Simulation summary

Within r²SCAN+DMFT at 600 K, paramagnetic, orthorhombic GeVO4 [Cmmm, #65] (double counting: following, bands: r2scan, kelvin: 600) is found to have a paramagnet's largest lasting local moment along one axis by DMFT of 0.97 μB and a largest instantaneous local moment along one axis by DMFT of 1.52 μB.